Calculated properties

* Cs₂SnCl₂I₂ (I4/mmm): hybrid DFT (HSE06) ΔHf -1.51 eV atom⁻¹
* V₃Fe (Pm-3n): DFT (r2SCAN) ΔHf -0.06 eV atom⁻¹
* Bi₂O₂BrI (P4mm): MACE-MPA-0 (machine-learned potential) (remark: doubtful: it includes the strain energy of another functional's geometry) ΔHf -1.22 eV atom⁻¹
* Ni₂Fe₃Sn(PO₄)₆ (R3): r²SCAN+U ΔHf -2.10 eV atom⁻¹
* MgZnCdSnSe4 (I-4): MACE-MPA-0 (machine-learned potential) ΔHf -0.65 eV atom⁻¹
* Na₂AuHgSbTe (P-6m2): r²SCAN+rVV10 ΔHf -0.42 eV atom⁻¹
* ordered Mg₃.₇₅Hg₀.₂₅In (P4/mmm): DFT (r2SCAN) ΔHf -0.12 eV atom⁻¹
* KAsP₂O₇ (P2₁/c): DFT (r2SCAN) ΔHf -2.11 eV atom⁻¹
* HgGe2I4 (R-3m): r²SCAN+rVV10 ΔHf -0.22 eV atom⁻¹
* YbCl2 (Pbca): BLYP ΔHf -2.33 eV atom⁻¹; vs expt.: formation enthalpy -800 kJ/mol (298 K)
* TlCuCdS₂ (P2/c): r²SCAN+rVV10 ΔHf -0.46 eV atom⁻¹
* Ni₁₃O₂₀ (P-1): r²SCAN+U ΔHf -0.92 eV atom⁻¹
* K₂PbZn₂S₄ (C2/m): r²SCAN+rVV10 ΔHf -1.04 eV atom⁻¹
* ScHfGa₄ (F-43m): AM05 ΔHf -0.50 eV atom⁻¹
* ordered ZnSe₀.₂Te₀.₈ (I-4): DFT (r2SCAN) ΔHf -0.61 eV atom⁻¹
* NiCu₃Al (I4mm): SevenNet-l3i5 (machine-learned potential) ΔHf -0.09 eV atom⁻¹
* MgSnO₃ (P-31c): DFT (r2SCAN) ΔHf -2.22 eV atom⁻¹
* LiGaO₂ (Pna2₁): r²SCANh ΔHf -2.24 eV atom⁻¹
* PuSe (R-3m): DFT (r2SCAN) ΔHf -1.94 eV atom⁻¹
* antiperovskite Sr₃SbN: r²SCAN+rVV10 ΔHf -1.17 eV atom⁻¹
* chalcopyrite CuGaS₂: DFT (r2SCAN) ΔHf -0.71 eV atom⁻¹
* Cs₃Rb₂AuBi₂ (R-3m): PET-OMat-S (machine-learned potential) ΔHf -0.41 eV atom⁻¹
* Pd₂Bi (Cmc2₁): DFT (PBEsol) ΔHf -0.23 eV atom⁻¹
* Y₃As₂P (P-3m1): DFT (r2SCAN) ΔHf -1.83 eV atom⁻¹
* W₂Co₃Rh₃ (Pm): DFT (r2SCAN) ΔHf -0.09 eV atom⁻¹
* C₁₄H₁₀F₄I₂N₆ (P2₁/c): r²SCAN+rVV10 ΔHf -0.20 eV atom⁻¹
* C₂₀H₂₈N₄NiO₁₄ (P-1): r²SCAN+rVV10 ΔHf -0.58 eV atom⁻¹
* HfZrRuCo (F-43m): PET-OMat-S (machine-learned potential) ΔHf -0.51 eV atom⁻¹
* BaScSe₂ (R-3m): hybrid DFT (HSE06) ΔHf -1.95 eV atom⁻¹
* In3Al2P4Sb (R3m): DFT (PBEsol) ΔHf -0.23 eV atom⁻¹
* La₈CO₄N₃ (R-3m): DFT (r2SCAN) ΔHf -2.20 eV atom⁻¹
* BeHg3S2Se2 (R3m): r²SCAN+rVV10 (remark: doubtful: it includes the strain energy of another functional's geometry) ΔHf -0.31 eV atom⁻¹